Formula; Space group; Theory; Unit cell volume (hexagonal axes) [Å³]; Number of formula units Z; Volume per atom [Å³]
In8P7As; R3; GFN1-xTB (tight binding); 1142; 3; 23.80